Calculations on Ba3SiO5 [I4/mcm] with r²SCAN (on a learned potential's structures, which DFT didn't relax again where its forces were small, with any size correction from that potential's own relaxations) yield a diffusion barrier of interstitial copper along the most favourable path of 0.969 eV.